crystal & symmetry & system & functional & remark & result \\
\hline
Na2ScPuSe4 & P2/m & - & r²SCAN+rVV10 & - & site moments (Pu) 4.77 μB \\
CsAgHgSe2 & I-4m2 & - & PET-OMat-S+D3(BJ) (machine-learned potential) & - & elastic constant C44 4.71 GPa; Poisson's ratio (Hill average) 0.360; longitudinal speed of sound in a polycrystal 2.327 km/s; transverse speed of sound in a polycrystal 1.088 km/s; elastic Debye temperature 119.5 K \\
KPaTiO$_5$ & C2/c, no. 15 & - & r²SCAN shifted to the HSE06 gap & - & refractive index at 589 nm (at 3° from a) 1.88; refractive index at 589 nm (along b) 1.93; refractive index at 589 nm (nearly perpendicular to the ab plane) 1.93 \\
MnCoSn$_4$ & I4/m, no. 87 & Sn-119 Mossbauer data & r²SCAN & - & isomer shift against CaSnO3 or SnO2 (Sn) 2.16 mm/s; quadrupole splitting (Sn) 0.77 mm/s; field gradient Vzz (Sn) -9.26 ×10²¹ V/m²; field gradient's asymmetry (Sn) 0.15 \\
Ni4Pd11In & I4/mmm & u: 7.0, double counting: fixed, kelvin: 600 & PBEsol+DMFT at 600 K with U = 7 eV and a fixed double counting, paramagnetic & - & paramagnet's gap by DMFT 0.0 eV; paramagnet's largest lasting local moment along one axis by DMFT 0.70 μB; largest instantaneous local moment along one axis by DMFT 1.07 μB \\
Sc10In3Te3 & P-62m & neutral Sc vacancy (next to 3 In, 10 Sc and 2 Te), 32-atom cell & r²SCAN & doubtful: the result may have an error that comes from the set-up or the analysis & mean outward shift of the defect site's first shell of neighbours -0.002 Å \\
Ba$_2$TiSnO$_6$ & Fm$\bar{3}$m, no. 225 & N dopant on an O site (N$_{O}$) & r²SCAN with HSE06 band edges & - & zero phonon line (electron capture at charge 0) 2.68 eV; relaxation energy (electron capture at charge 0) 1.04 eV; mean phonon energy (electron capture at charge 0) 55 meV; lower bound on the Huang Rhys factor (electron capture at charge 0) 18.8; classical barrier to nonradiative capture (electron capture at charge 0) 0.64 eV; emission peak if radiative (electron capture at charge 0) 1.63 eV \\
Zr3Mn2Au & P4/mmm & - & r²SCAN & - & magnetisation 0.48 T; spin polarisation at Fermi level -4 % \\